DFT results

r²SCAN+D3(BJ)-ATM predicts that disilicon dinitride oxide (Cc) has a conventional cell volume of 222.8 Å³ and a number of formula units Z of 4.
SevenNet-0 (machine-learned potential) gives Ga4B2N4AsP (Cm) a cell volume V (24 atoms) of 294.1 Å³.
PBE predicts that B20 manganese silicide has a unit cell volume (Z = 4) of 92.24 Å³.
r²SCAN gives the Sr-Ag-Zn compound SrAg2Zn2 (I4/mmm) a unit cell volume of 215.8 Å³ and a number of atoms in the cell of 10.
r²SCAN predicts that the Ta-Fe-Pd compound TaFePd14 (P4/mmm) has a unit cell volume (Z = 1) of 238.4 Å³.
r²SCAN gives RbAlO2 (Fd-3m) a conventional cell volume (Z = 8) of 516.5 Å³ and a volume per atom of 16.14 Å³.
r²SCAN+rVV10 gives the cesium calcium lutetium telluride Cs2CaLu4Te8 (Pmma) a cell volume (Z = 2) of 1056 Å³ and a volume per atom of 35.20 Å³.
r²SCAN gives Ga2Ge3N4 (R-3m) a cell volume (hexagonal axes) of 365.0 Å³ and a number of atoms in the cell of 27.
r²SCAN+D3(BJ) predicts that Zr2SSe2Te (Pm) has a cell volume (6 atoms) of 160.1 Å³.
MACE-MPA-0+D3(BJ) (machine-learned potential) gives Mg2SiGeO6 (R3) a unit-cell volume (hexagonal axes, 30 atoms) of 280.1 Å³ and a volume per atom of 9.337 Å³.
PBEsol gives Y2InSbO7 (Ama2) a conventional cell volume (Z = 4) of 562.4 Å³.
r²SCAN predicts that GdRu6P4 (P-6m2) has a unit cell volume (11 atoms) of 153.9 Å³ and a volume per atom of 13.99 Å³.
r²SCAN gives ZrSiO (P4/nmm) a volume of the conventional unit cell of 79.38 Å³ and a number of formula units Z of 2.
PBEsol predicts that the barium palladium oxide BaPd4O8 (R-3m) has a conventional cell volume (hexagonal axes) of 612.0 Å³ and a number of atoms in the cell of 39.
PBEsol gives the Rh-Cu compound RhCu2 (P-3m1) a cell volume of 36.78 Å³, a number of formula units Z of 1 and a volume per atom of 12.26 Å³.
PBEsol gives the sodium niobium vanadium sulfide Na2NbVS4 (P-6m2) a volume of the conventional unit cell (Z = 1) of 134.0 Å³ and a volume per atom of 16.75 Å³.
PBEsol gives Cu (Fm-3m) a unit cell volume (4 atoms) of 45.35 Å³.
PBEsol gives KSrCu (P-3m1) a unit-cell volume of 248.8 Å³, a number of atoms in the cell of 6 and a volume per atom of 41.46 Å³.
r²SCAN predicts that Sc2HfRu3Si3 (Amm2) has a unit cell volume (18 atoms) of 277.4 Å³.
PBE predicts that the Nb-Ir-Co compound NbIrCo2 (P4/mmm) has a conventional cell volume of 52.36 Å³ and a number of formula units Z of 1.
SevenNet-l3i5 (machine-learned potential) predicts that the Ni-Ag-Cu compound NiAgCu4 (Pm) has a conventional cell volume of 76.54 Å³ and a number of formula units Z of 1.
PBEsol predicts that cubic double perovskite strontium chromium rhenium oxide (remark: doubtful) has a volume of the unit cell (Z = 4) of 461.5 Å³.
mBEEF gives CaF2-type nickel disilicide a volume of the conventional unit cell (Z = 4) of 154.1 Å³ and a volume per atom of 12.84 Å³.
HSEsol predicts that ZnSi(BO3)2 (R-3) has a volume of the conventional unit cell (hexagonal axes) of 241.2 Å³, a number of atoms in the cell of 30 and a volume per atom of 8.040 Å³.
HSE06 gives the ytterbium palladium antimonide YbPdSb (F-43m) a unit-cell volume of 292.6 Å³ and a number of atoms in the cell of 12.
PET-OMat-S (machine-learned potential) predicts that TiCrB (P-62m) has a volume of the conventional unit cell (9 atoms) of 99.38 Å³.
PBE+D3(BJ) gives SnPtS2Se2 (Pm) a unit cell volume (6 atoms) of 127.6 Å³.
r²SCAN gives Sr6SSe3Te2 (C2/m) a cell volume V (24 atoms) of 783.3 Å³.
MACE-MPA-0 (machine-learned potential) predicts that Mo2AsP (Pmm2) has a conventional cell volume of 181.2 Å³ and a number of formula units Z of 3.
SCAN predicts that GaBP2 (P3m1) has a cell volume of 63.64 Å³ and a number of atoms in the cell of 4.
PBEsol gives the molybdenum lead sulfide MoPbS4 (Cmmm) a unit cell volume (Z = 2) of 270.7 Å³.
PBEsol gives Ba3InO4F (I4/mcm) a cell volume V of 634.7 Å³ and a number of atoms in the cell of 36.